Computed values

LAK predicts that NbZrTi2O8 [Imm2] (remark: another spin order may be lower) has a net magnetic moment of 1.02 μB per formula unit.